DFT results

| crystal | symmetry | system | functional | remark | result |
|---|---|---|---|---|---|
| Ag5(PO4)Se | P4/nmm, No. 129 | substitutional Sr on the Ag site, 2c site (0.25, 0.25, 0.03), most favorable growth conditions for this defect | r2SCAN with HSE06 band edges | further charges may be stable | E_f(q = +1, E_F = E_VBM) 1.04 eV; E_f(q = 0, E_F = E_VBM) 2.37 eV |
| Mg2(BO3)F | Pnma, No. 62 | F-on-O antisite, 4c site (0.03, 0.25, 0.86), most favorable growth conditions for this defect | r2SCAN with HSE06 band edges | - | E_f(q = +1, E_F = E_VBM) -2.60 eV; E_f(q = 0, E_F = E_VBM) 2.48 eV; E_f(q = -1, E_F = E_VBM) 6.91 eV |
| Sn2TeSe6 | C2/m, No. 12 | substitutional Sb on the Te site, under the most favorable growth conditions for the defect | r2SCAN+rVV10 with HSE06 band edges | - | E_f(q = +1, E_F = E_VBM) 0.18 eV; E_f(q = 0, E_F = E_VBM) 0.29 eV; E_f(q = -1, E_F = E_VBM) 0.51 eV |
| Bi2Se2S | R3m | S on Se's site, site 3a at 0 0 0.6, in the growth that favours it most | r2SCAN+rVV10 with HSE06 band edges | - | E_f(q = +2, E_F = E_VBM) 0.55 eV; E_f(q = 0, E_F = E_VBM) 0.04 eV |
| GeSi3O8 | P3221, No. 154 | substitutional Cl on the O site, 6c site (0.06, 0.85, 0.56), most favorable growth conditions for this defect | r2SCAN with HSE06 band edges | - | E_f(q = +1, E_F = E_VBM) -1.35 eV; E_f(q = 0, E_F = E_VBM) 2.93 eV; E_f(q = -1, E_F = E_VBM) 7.58 eV |
| BaSm2PtO5 | P4/mbm, No. 127 | Ba vacancy, under the most favorable growth conditions for the defect | r2SCAN with HSE06 band edges | further charges may be stable | E_f(q = -1, E_F = E_VBM) 3.18 eV; E_f(q = -2, E_F = E_VBM) 4.02 eV |
| BiSnBS4 | P21, No. 4 | substitutional Be on the B site, under the most favorable growth conditions for the defect | r2SCAN+rVV10 with HSE06 band edges | further charges may be stable | E_f(q = +1, E_F = E_VBM) 1.13 eV; E_f(q = -1, E_F = E_VBM) 2.03 eV |
| GaAlN2 | I-42d | Mn on Ga's site, in the growth that favours it most | r2SCAN with HSE06 band edges | - | E_f(q = -1, E_F = E_VBM) 3.67 eV |
| La3CuSiSe7 | P63 | Cu vacancy, in the growth that favours it most | r2SCAN+rVV10 with HSE06 band edges | further charges may be stable | E_f(q = +1, E_F = E_VBM) 1.04 eV; E_f(q = 0, E_F = E_VBM) 0.82 eV; E_f(q = -1, E_F = E_VBM) 1.10 eV |
| CdZnTe2 | R3m, No. 160 | substitutional Li on the Zn site, under the most favorable growth conditions for the defect | r2SCAN+rVV10 with HSE06 band edges | - | E_f(q = 0, E_F = E_VBM) 0.69 eV; E_f(q = -1, E_F = E_VBM) 0.75 eV |
| Ga8SbAs7 | F-43m, No. 216 | As-on-Sb antisite, under the most favorable growth conditions for the defect | r2SCAN with HSE06 band edges | Its formation energy is below zero at every Fermi level, so either the crystal takes up this defect in bulk, or a competing phase that would limit it isn't listed | E_f(q = 0, E_F = E_VBM) -0.36 eV |
| boron carbide | Cm, No. 8 | substitutional As on the C site, Wyckoff position 2a at (0.2, 0, 0.99), chemical potentials most favourable to the defect | r2SCAN with HSE06 band edges | - | E_f(q = +1, E_F = E_VBM) 1.68 eV; E_f(q = 0, E_F = E_VBM) 5.14 eV; E_f(q = -1, E_F = E_VBM) 8.04 eV |